Simulation summary

compound  symmetry  theory  result
CaLa2SnN  P4/mmm  r²SCAN  volumetric mass density 5.83 g/cm^3; E_hull (compound itself excluded from the hull) 10 meV/atom; E_coh 4.74 eV atom⁻¹; density of states at the Fermi level 0.44 per eV per atom
Cl3HgK  Pnma  r²SCAN+rVV10  volumetric mass density 3.90 g/cm^3; E_hull (compound itself excluded from the hull) 53 meV/atom; E_coh 2.53 eV atom⁻¹
BiIO2Sr  Cmcm  r²SCAN  volumetric mass density 6.48 g/cm^3; E_hull (compound itself excluded from the hull) -95 meV/atom; E_coh 4.20 eV atom⁻¹
Cs5O8Sc4  Cmmm  r²SCAN+rVV10  volumetric mass density 3.67 g/cm^3; E_hull (compound itself excluded from the hull) 55 meV/atom; E_coh 5.30 eV atom⁻¹; density of states at the Fermi level 0.08 per eV per atom